First-principles data

crystal  symmetry  method  unit-cell volume (Z = 2) [Å³]  volume per atom [Å³]
K3MnB2O6  Pnnm  PBE+U  384.0  16.00